Calculated properties

* chalcopyrite MgGeSb2: DFT-r2SCAN (remark: signs depend on the cell's orientation) nonlinear optical coefficient d14 357 pm/V
* AgHgVO4 in C2: DFT-r2SCAN (remark: signs depend on the cell's orientation) nonlinear optical coefficient d22 -10.6 pm/V, nonlinear optical coefficient d23 7.31 pm/V, nonlinear optical coefficient d16 5.94 pm/V, nonlinear optical coefficient d14 -0.98 pm/V
* BaSrSeS in R3m: DFT-r2SCAN (remark: signs depend on the cell's orientation) nonlinear optical coefficient d33 0.99 pm/V, nonlinear optical coefficient d22 0.40 pm/V, nonlinear optical coefficient d31 -0.21 pm/V
* SrSiP2 in I-42d: DFT-r2SCAN (remark: signs depend on the cell's orientation) nonlinear optical coefficient d14 26.8 pm/V
* La3Y5O12 in P1: DFT-r2SCAN (remark: signs depend on the cell's orientation) nonlinear optical coefficient d23 0.47 pm/V, nonlinear optical coefficient d22 -0.38 pm/V, nonlinear optical coefficient d11 -0.32 pm/V, nonlinear optical coefficient d13 0.24 pm/V, nonlinear optical coefficient d12 0.18 pm/V, nonlinear optical coefficient d14 0.07 pm/V
* NO3Br in P212121: DFT-r2SCAN (remark: signs depend on the cell's orientation) nonlinear optical coefficient d14 1.00 pm/V
* As2S5 in Fdd2: DFT-r2SCAN (remark: signs depend on the cell's orientation) nonlinear optical coefficient d31 10.4 pm/V, nonlinear optical coefficient d33 -0.83 pm/V, nonlinear optical coefficient d32 0.07 pm/V
* Mg2CdS3 in Fdd2: DFT-r2SCAN (remark: signs depend on the cell's orientation) nonlinear optical coefficient d32 -4.72 pm/V, nonlinear optical coefficient d31 4.67 pm/V, nonlinear optical coefficient d33 0.08 pm/V
* zinc-blende GeSi: DFT-r2SCAN (remark: signs depend on the cell's orientation) nonlinear optical coefficient d14 -5.74 pm/V
* TaNbO5 in Cc: DFT-r2SCAN (remark: signs depend on the cell's orientation) nonlinear optical coefficient d11 15.8 pm/V, nonlinear optical coefficient d33 -5.72 pm/V, nonlinear optical coefficient d13 -4.25 pm/V, nonlinear optical coefficient d12 2.58 pm/V, nonlinear optical coefficient d32 -2.07 pm/V, nonlinear optical coefficient d31 -1.69 pm/V
* LiHgPO4 in P-421m: DFT-r2SCAN (remark: signs depend on the cell's orientation) nonlinear optical coefficient d14 -2.40 pm/V
* CuAuIn2S4 in Fmm2: DFT-r2SCAN (remark: signs depend on the cell's orientation) nonlinear optical coefficient d31 -39.6 pm/V, nonlinear optical coefficient d33 24.0 pm/V, nonlinear optical coefficient d32 22.9 pm/V
* silicon dioxide in I-43m: DFT-r2SCAN (remark: signs depend on the cell's orientation) nonlinear optical coefficient d14 0.23 pm/V
* YCd4O(BO3)3 in Cm: DFT-r2SCAN (remark: signs depend on the cell's orientation) nonlinear optical coefficient d12 2.38 pm/V, nonlinear optical coefficient d11 -1.70 pm/V, nonlinear optical coefficient d32 1.63 pm/V, nonlinear optical coefficient d31 -1.59 pm/V, nonlinear optical coefficient d13 -1.11 pm/V, nonlinear optical coefficient d33 -0.60 pm/V
* Ba4PdP2 in I-42d: DFT-r2SCAN (remark: signs depend on the cell's orientation) nonlinear optical coefficient d14 27.3 pm/V
* Ca2ZnAs2 in Cmc21: DFT-r2SCAN (remark: signs depend on the cell's orientation) nonlinear optical coefficient d33 -29.9 pm/V, nonlinear optical coefficient d32 -4.74 pm/V, nonlinear optical coefficient d31 3.55 pm/V
* BaAu2SnSeS3 in P1: DFT-r2SCAN (remark: signs depend on the cell's orientation) nonlinear optical coefficient d22 -20.4 pm/V, nonlinear optical coefficient d33 -9.54 pm/V, nonlinear optical coefficient d11 -8.39 pm/V, nonlinear optical coefficient d12 8.09 pm/V, nonlinear optical coefficient d13 6.98 pm/V, nonlinear optical coefficient d23 6.32 pm/V
* Sr3Sc4O9 in R3: DFT-r2SCAN (remark: signs depend on the cell's orientation) nonlinear optical coefficient d11 -0.82 pm/V, nonlinear optical coefficient d33 0.75 pm/V, nonlinear optical coefficient d22 -0.30 pm/V, nonlinear optical coefficient d31 -0.29 pm/V
* MgCdTe2 in I-42d: DFT-r2SCAN (remark: signs depend on the cell's orientation) nonlinear optical coefficient d14 28.4 pm/V
* BaAg2GeSeS3 in Cm: DFT-r2SCAN (remark: signs depend on the cell's orientation) nonlinear optical coefficient d12 11.3 pm/V, nonlinear optical coefficient d13 -7.76 pm/V, nonlinear optical coefficient d33 1.44 pm/V, nonlinear optical coefficient d31 0.73 pm/V, nonlinear optical coefficient d32 0.59 pm/V, nonlinear optical coefficient d11 0.13 pm/V
* AgZn3GaS5 in P1: DFT-r2SCAN (remark: signs depend on the cell's orientation) nonlinear optical coefficient d33 0.58 pm/V, nonlinear optical coefficient d16 -0.55 pm/V, nonlinear optical coefficient d31 -0.50 pm/V, nonlinear optical coefficient d14 -0.02 pm/V
* Sr6Bi2O11 in P1: DFT-r2SCAN (remark: signs depend on the cell's orientation) nonlinear optical coefficient d23 -2.33 pm/V, nonlinear optical coefficient d13 -1.79 pm/V, nonlinear optical coefficient d14 1.49 pm/V, nonlinear optical coefficient d11 1.47 pm/V, nonlinear optical coefficient d12 -1.03 pm/V, nonlinear optical coefficient d22 0.55 pm/V
* AlPS4 in P222: DFT-r2SCAN (remark: signs depend on the cell's orientation) nonlinear optical coefficient d14 -0.73 pm/V
* Ba2Ga2SiO7 in P21: DFT-r2SCAN (remark: signs depend on the cell's orientation) nonlinear optical coefficient d22 -0.27 pm/V, nonlinear optical coefficient d16 -0.15 pm/V, nonlinear optical coefficient d14 0.12 pm/V, nonlinear optical coefficient d23 0.03 pm/V